Simulation summary

Calculations on AgCo (space group Pm3̄m, No. 221) with GGA-PBE yield a volume of the conventional unit cell of 28.87 Å³ and a number of formula units Z of 1.

With r2SCAN meta-GGA, we obtain for AlMg₂Pt (space group P6₃/mmc, No. 194) a volume of the unit cell of 141.5 Å³ and a number of formula units Z of 2.

Calculations on Al₅N₆Sc (space group P3m1, No. 156) with PET-OMat-S (machine-learned potential) yield a unit cell volume (12 atoms) of 135.2 Å³.

With PBEsol+D3(BJ), we obtain for CsMg2Hg2As3 (space group Pmmm) a unit cell volume (8 atoms) of 194.1 Å³.

With r²SCAN+rVV10, we obtain for GaInMgTe₄ (space group I4̄, No. 82) a unit-cell volume of 474.6 Å³ and a number of atoms in the cell of 14.

Calculations on ordered Ge₀.₅Si₀.₅HCl₃ (space group Cm, No. 8) with r²SCAN+rVV10 yield a cell volume V of 528.4 Å³ and a number of atoms in the cell of 20.

Calculations on α-P₄Ru (space group P2₁/c, No. 14) with r²SCAN+rVV10 yield a conventional cell volume of 154.0 Å³, a number of formula units Z of 2 and a volume per atom of 15.40 Å³.

Calculations on Cl₆W (space group R3̄, No. 148) with GGA-PBE yield a cell volume (hexagonal axes, Z = 3) of 744.7 Å³.

With GGA-PBEsol, we obtain for AgOSSb (space group P3m1, No. 156) a cell volume V of 225.8 Å³ and a number of atoms in the cell of 12.

With GGA-PBEsol, we obtain for Heusler InMnNi₂ a volume of the unit cell of 211.6 Å³ and a number of formula units Z of 4.

With GGA-PBEsol, we obtain for AlTaO4 (space group P2/c) a cell volume (12 atoms) of 120.8 Å³ and a volume per atom of 10.06 Å³.

Calculations on TlBe2(BO3)F2 (space group R32) with r²SCAN+rVV10 yield a volume of the unit cell (hexagonal axes, Z = 3) of 325.9 Å³ and a volume per atom of 12.07 Å³.